Computed values

When monoclinic GaInS3 in Cc, monoclinic (no spin) is calculated with DFT (r2SCAN), the ρ is 3.92 g/cm^3 and the cohesive energy per atom is 3.62 eV/atom. When cubic In7Sn in Fm-3m, cubic is calculated with DFT (r2SCAN), the plasma energy is 8.85 eV, the root-mean-square Fermi velocity is 13.1 ×10⁵ m/s and the ρλ is 8.84 ×10⁻¹⁶ Ω m². We ran r2SCAN shifted to the HSE06 gap on tetragonal AlGaMgO4 in P4_122, tetragonal and found that its refractive index n (λ → ∞) is 1.74, its high-frequency dielectric constant is 3.03, its n at 589 nm is 1.76, its birefringence in the long-wavelength limit is 0.000, its double refraction for 589 nm light is 0.000 and its V_d is 62. We ran DFT (r2SCAN) on monoclinic Al11IrY in C2/m, monoclinic and found that its G is 43.6 GPa, its E is 115 GPa, its negative ratio of transverse to axial strain is 0.31, its ρ is 4.44 g/cm^3, its bulk modulus is 102 GPa and its universal anisotropic index is 0.53. We ran hybrid DFT (HSE06) on Al8BiAs7 in F-43m and found that its calculated band-gap energy is 1.30 eV. When monoclinic C10H10Br4N2Pt in C2/m, monoclinic is calculated with HSE06+D3(BJ), the enthalpy of formation is -0.20 eV/atom. We ran DFT (r2SCAN) on orthorhombic La4O9Zn3 in Pnma, orthorhombic and found that its G is 50.3 GPa, its E is 130 GPa, its negative ratio of transverse to axial strain is 0.30, its ρ is 6.68 g/cm^3, its bulk modulus is 106 GPa and its universal anisotropic index is 0.19. We ran hybrid DFT (HSE06) on SrMg2TeO6 in C2/m and found that its calculated band-gap energy is 4.97 eV. We ran rev-vdW-DF2 on cubic Cr4TaTi in F-43m, cubic and found that its density of states within about 0.2 eV of the Fermi energy is 0.663 states/eV per atom. When trigonal Ir2Rh in P-3m1, trigonal is calculated with PBEsol+DMFT, the largest paramagnetic-state d-shell local moment at long times is 0.109 μ_B, the largest instantaneous d-shell magnetic moment is 1.288 μ_B and the mass enhancement m*/m is 1.073. We ran r2SCAN + spin-orbit coupling on valence-band holes in 3R beta-CCuNS and found that its Seebeck coefficient S at T = 900 K and doping concentration 1e+18 cm⁻³ is 702 μV/K, its Seebeck coefficient S at T = 900 K and doping concentration 1e+19 cm⁻³ is 504 μV/K, its Seebeck coefficient S at T = 900 K and doping concentration 1e+20 cm⁻³ is 308 μV/K and its Seebeck coefficient S at T = 900 K and doping concentration 1e+21 cm⁻³ is 132 μV/K. We ran DFT (r2SCAN) on hexagonal CoMoP2 in P6_3/mmc, hexagonal and found that its interband ε_2 at 3 eV is 17 and its interband ε_2 at 5 eV is 11. We ran DFT (r2SCAN) on stannite-type Cu2HgSiTe4 (-0.8% uniaxial strain along [100]) and found that its volume is 28.0 Å3/atom. When Li2MgPd2ZnGa2 in P-4m2 is calculated with DFT (r2SCAN), the worst-axis resistivity scaling figure of merit ρ_0 × λ is 11.0 ×10⁻¹⁶ Ω m². When VGe2 in I4/mmm (+1.8% shear strain between [001] and [110]) is calculated with DFT (r2SCAN), the lowest q = 0 optical phonon frequency ν_opt (minus sign if imaginary) is 166.4 cm^-1. We ran PBE0 on a complex of a magnesium substitutional on silicon and a silicon antisite on the nitrogen site in β-N4Si3 and found that its (+/3+) CTL above the VBM is 2.37 eV, its (0/+) CTL above the VBM is 3.41 eV, its (-/0) CTL above the VBM is 4.00 eV, its (2-/-) CTL above the VBM is 4.34 eV and its (3-/2-) CTL above the VBM is 4.63 eV. We ran r2SCAN+rVV10 on triclinic Cl14FrHf in P1, triclinic and found that its plasma energy is 0.41 eV, its root-mean-square Fermi velocity is 0.66 ×10⁵ m/s, its ρλ is 229 ×10⁻¹⁶ Ω m², its lowest free-carrier plasma energy is 0.21 eV, its maximum plasma frequency is 0.62 eV and its product of resistivity and electron mean free path along the most favourable axis is 115 ×10⁻¹⁶ Ω m². We ran PBEsol+D3(BJ) on rhombohedral MgO8S2Sr in R-3, rhombohedral and found that its calculated band-gap energy is 6.25 eV. We ran DFT (r2SCAN) on monoclinic CGe2Ir2La2 in C2/m, monoclinic and found that its calculated band-gap energy is 0.00 eV. When monoclinic Br4Ge2Hg in Cm, monoclinic is calculated with r2SCAN+rVV10, the mercury 5d occupation number per atom is 9.9, the centroid of the occupied Hg 5d PDOS (E_VBM = 0) is -5.96 eV, the germanium 4s occupation number per atom is 1.9, the centroid of the occupied Ge 4s PDOS (E_VBM = 0) is -6.88 eV, the germanium 4p occupation number per atom is 1.9 and the bromine 4p occupation number per atom is 5.3. When Sn on Bi's site in LaBiCu2O2S2 in P4mm is calculated with r2SCAN with HSE06 band edges, the (-/0) CTL above the VBM is 0.02 eV and the (-/0) CTL below the CBM is 1.40 eV. We ran DFT (r2SCAN) on trigonal F9Na2Rb3Zn in P-3m1, trigonal and found that its μ_0M_s is 0.10 T and its spin polarization ratio at the Fermi level is -100 %. We ran DFT (r2SCAN) on Cu2ZrSeS2 in C2/m and found that its rate of change of the band gap with pressure is -52.2 meV/GPa, its calculated change in band gap per unit volumetric strain is 2.34 eV, its calculated slope of the minimum direct gap vs. ln(V/V_0) is 1.05 eV and its bulk modulus is 44.8 GPa. We ran DFT-PBEsol on GdCu2In in Fm-3m (remark: without LO-TO splitting) and found that its highest phonon wavenumber at q = 0 (without LO–TO splitting) is 159 cm^-1. We ran r2SCAN+D3(BJ) on an ultrathin sheet of triclinic AgF12P2 in P-1, triclinic (1 layer) and found that its WF is 9.84 eV. We ran r2SCAN shifted to the HSE06 gap on CsTcF5 in Imma and found that its refractive index at 589 nm for light polarized along a is 1.53, its refractive index along the b axis at 589 nm is 1.55 and its refractive index at 589 nm for light polarized along c is 1.56. We ran DFT (r2SCAN) on ZrTaB2 in Amm2 and found that its interband ε_2 at 0.5 eV is 14, its interband ε_2 at 0.75 eV is 14, its interband ε_2 at 1 eV is 14, its interband ε_2 at 1.25 eV is 16, its interband ε_2 at 1.5 eV is 19 and its interband ε_2 at 2 eV is 18. We ran DFT (LDA) on cubic Ca6S8Sn in Fm-3m, cubic and found that its calculated band-gap energy is 0.96 eV. We ran r2SCAN+rVV10 on a Pd(111) coating on PtCoO2(01−12) (delafossite structure) and found that its separation work is 2.33 J m-2, its work of adhesion W_ad (at most 2γ_metal) is 2.33 J m-2, its Young's contact angle is 77 ° and its interface distance d_int is 1.91 Å. We ran DFT-PBEsol on α-quartz O2Si(01-11) in P3_221, trigonal and found that its surface energy is 1.09 J m-2. Experiment gives O2Si (quartz, P3121) a mean surface energy of 0.78 J/m² (powder). When hexagonal SSeZr in P6_3mc, hexagonal is calculated with r2SCAN+rVV10, the enthalpy of formation is -1.68 eV/atom. We ran DFT (r2SCAN) on monoclinic AgBiO5Se in C2/c, monoclinic and found that its m_e*[010] is 0.68 m_0, its electron effective mass at 6° from the normal to the bc plane is 0.72 m_0 and its conduction-band effective mass at 6° from the c axis is 1.1 m_0.